1. InGaAl2N4 (indium gallium aluminum nitride) (Pm): PET-OMAD-S+D3(BJ) (machine-learned potential) unit-cell volume 93.38 Å³, number of atoms in the cell 8
2. VFe5S8 (vanadium iron sulfide) (Pm): PBEsol volume of the unit cell 206.4 Å³, number of atoms in the cell 14, volume per atom 14.75 Å³
3. VTaCoSi2 (vanadium tantalum cobalt silicide) (I-4m2): SevenNet-0 (machine-learned potential) unit cell volume (Z = 2) 145.2 Å³
4. intermetallic Y4Pt3Pd (P4/mmm): r2SCAN+SOC volume of the unit cell 169.1 Å³, number of atoms in the cell 8
5. Ta2NbPC2 (Pm): PBEsol unit cell volume 81.78 Å³, number of formula units Z 1
6. cadmium telluromolybdate (P-421m): HSE06 cell volume 261.5 Å³, number of atoms in the cell 18
7. PdBr2F (Immm): r2SCAN+rVV10 unit-cell volume (Z = 2) 173.0 Å³, volume per atom 21.63 Å³
8. Ca3Fe2Ir2O12 (calcium iron iridium oxide) (P1): r2SCAN+rVV10 volume of the unit cell 217.4 Å³, number of atoms in the cell 19
9. BeZn4SSe4 (R3m): r2SCAN+D4+SOC unit cell volume (hexagonal axes, 30 atoms) 622.7 Å³, volume per atom 20.76 Å³
10. CuP2S6 (C2/c): r2SCAN conventional cell volume (36 atoms) 766.4 Å³
11. Mg3ZnAl3Ge2 (magnesium zinc aluminum germanide) (P-62m): r2SCAN conventional cell volume (Z = 1) 160.7 Å³, volume per atom 17.85 Å³
12. aluminium phosphate (P21): HSE06 unit cell volume 191.9 Å³, number of atoms in the cell 12, volume per atom 16.00 Å³
13. LiN (lithium nitride) (Immm): r2SCAN conventional cell volume 143.0 Å³, number of formula units Z 8
14. TaNbN2 (P4/mmm): revTPSS unit cell volume (4 atoms) 42.66 Å³
15. Pb2HfTiO6 (lead hafnium titanium oxide) (P4/mmm): PBE unit cell volume (10 atoms) 135.5 Å³
16. CsHI2 (I4/mcm): r2SCAN conventional cell volume 686.6 Å³, number of atoms in the cell 16, volume per atom 42.91 Å³